First-principles data

Calculations on CaTiNi2 (P4/mmm) with r²SCAN yield a resistivity times mean free path along worst axis of 17.1 ×10⁻¹⁶ Ω m².

With LDA, we obtain for SbTeSe4 (P2/m) a volume of 24.9 Å³ per atom.

Calculations on Ca4MgTa3N8 (R-3m) with r²SCAN yield a plasma frequency of 3.38 eV, a rms Fermi velocity of 6.30 ×10⁵ m/s, a resistivity times mean free path of 27.2 ×10⁻¹⁶ Ω m², a lowest plasma frequency of 3.16 eV, a highest plasma frequency of 3.48 eV and a resistivity times mean free path along best axis of 26.0 ×10⁻¹⁶ Ω m².

Calculations on AlRu2O6 (P321) with r²SCAN yield a largest spin moment within a sphere of 1.23 μB.

With r²SCAN, we obtain for Sn3W(PO4)6 (R3) a strongest infrared line of 872 cm-1, a strongest infrared line's intensity of 7942 km/mol, a total infrared intensity of 35774 km/mol and a highest polar longitudinal frequency of 1289 cm-1.

Calculations on CoSn(SO4)2 (P-1) with r2SCAN+U yield an energy of formation of -1.53 eV per atom.

With HSE06, we obtain for triclinic C<sub>16</sub>H<sub>10</sub>ClCuN<sub>5</sub>O (P-1) a calculated band gap of 2.30 eV.

Calculations on tetragonal NiSiAsO (P4/nmm) with r²SCAN yield a unscreened plasma energy of free electrons of 3.89 eV, a least unscreened plasma energy over polarisations of 1.97 eV, a lowest plasmon of 15.90 eV, a sunlight absorbed by an opaque piece of 49 %, a daylight through a 10 nm film of 27 % and a width of hyperbolic range of 0.17 eV.

With r²SCAN, we obtain for Eu5SiO4Cl6 (C2/c) an elastic constant (C11) of 58.3 GPa, an elastic constant (C12) of 24.4 GPa, an elastic constant (C13) of 25.4 GPa, an elastic constant (C22) of 77.8 GPa, an elastic constant (C23) of 42.3 GPa and an elastic constant (C33) of 89.9 GPa.

Calculations on trigonal TiNbCAs (P-3m1) with HISS yield a density of states within about 0.4 eV of the Fermi level of 0.200 states/eV per atom.

Calculations on a sheet of CaS2O6 (R3) (1 layer) with SevenNet-l3i5+D3(BJ) (machine-learned potential) yield a cleavage energy of 0.16 J/m².

With r2SCAN+rVV10, we obtain for trigonal LiSrAlSb<sub>2</sub> (P3m1) an electron density of states mass of 0.11 m_e, an effective density of conduction states at 300 K of 9.5e+17 per cm³, a distance to the next conduction band of 1.57 eV, a hole mass of 0.40 m_e, a hole density of states mass of 0.80 m_e and an effective density of valence states at 300 K of 1.8e+19 per cm³.

With r²SCAN, we obtain for orthorhombic LiB<sub>6</sub>C (Amm2) a hole mass (along c) of 0.35 m_e, a hole mass (along a) of 0.48 m_e and a hole mass (along b) of 1.6 m_e.

Calculations on Sc6Ge2SiSe3 (C2/m) with r²SCAN yield an interband ε2 (3 eV) of 10 and an interband ε2 (5 eV) of 7.8.

With r²SCAN, we obtain for monoclinic MgNi<sub>3</sub>P<sub>2</sub> (C2/m) an interband ε2 (0.5 eV) of 48, an interband ε2 (0.75 eV) of 35, an interband ε2 (1 eV) of 33, an interband ε2 (1.25 eV) of 27, an interband ε2 (1.5 eV) of 27 and an interband ε2 (2 eV) of 17.

Calculations on tetragonal NbAu<sub>2</sub> (I4/mmm) with BLYP yield a lowest optical phonon at the zone centre (negative if imaginary) of 112.3 cm⁻¹.